protactinium plutonium selenide (PaPuSe4) in P4/mmm by r2SCAN+rVV10 → interband threshold energy Eib 0.33 eV, solar absorptance at zero transmittance 65 %, visible light transmittance of a 10 nm film 37 %, hyperbolic spectral bandwidth Δ(ħω) 0.00 eV, mean imaginary part of the interband dielectric function from 800 to 2500 nm 4.6